Calculated properties

wurtzite CdS (space group P63mc) by AM05 => cell volume V 100.4 Å³, number of atoms in the cell 4